Task: estimate the DFT-PBE result for the hafnium manganese silicide Hf<sub>4</sub>Mn<sub>7</sub>Si<sub>6</sub> (Im-3m, #229) (remark: another spin order may be lower).
Answer: magnetic moment per formula unit 10.00 μB

Task: estimate the PBEsol+SOC result for the cadmium iridium fluoride CdIrF<sub>6</sub> (R-3, #148).
Answer: magnetic moment per formula unit 0.28 μB